| Compound | Symmetry | Theory | Result |
|---|---|---|---|
| Cu<sub>2</sub>CoGa | P4/mmm | r2SCAN+SOC | orbital magnetic moment of cobalt with spins along c 0.062 μ_B; Co orbital moment for magnetization along the a axis 0.063 μ_B |
| Cu<sub>2</sub>FeSe<sub>4</sub> | Imma | r2SCAN+SOC | orbital magnetic moment of iron with spins along c 0.069 μ_B; Fe orbital moment for magnetization along the b axis 0.071 μ_B |
| V<sub>2</sub>Fe | I4/mmm | r2SCAN+SOC | orbital magnetic moment of vanadium with spins along c -0.017 μ_B; V orbital moment for magnetization along the a axis -0.018 μ_B |
| Sr<sub>2</sub>CoPdN | P4/mmm | r2SCAN+SOC | orbital magnetic moment of cobalt with spins along c 0.029 μ_B; Co orbital moment for magnetization along the b axis 0.064 μ_B |